Simulation summary

| Compound | Symmetry | Method | Result |
|---|---|---|---|
| Ca3MgB16 | Pm | SevenNet-l3i5 (machine-learned potential) | unit cell volume (20 atoms) 194.2 Å³ |
| SrCuO2 | Cmmm | DFT (r2SCAN) | unit-cell volume 105.2 Å³; number of atoms in the cell 8 |
| KZn2As4 | I4/mmm | DFT (r2SCAN) | unit cell volume (Z = 2) 348.9 Å³ |
| FePt3Pd3 | Cm | EAM (force field) | unit-cell volume (Z = 2) 198.9 Å³ |
| zinc-blende GaP | - | DFT (PBE) | unit cell volume (Z = 4) 166.9 Å³ |
| Ni9ZnSb2 | P4/mmm | vdW-DF2 | conventional cell volume (12 atoms) 161.9 Å³ |
| Ga2PAs | P3m1 | GFN1-xTB (tight binding) | unit cell volume 278.4 Å³; number of formula units Z 3; volume per atom 23.20 Å³ |
| ScCu4Cd | F-43m | DFT (PBEsol) | unit cell volume 335.6 Å³; number of formula units Z 4 |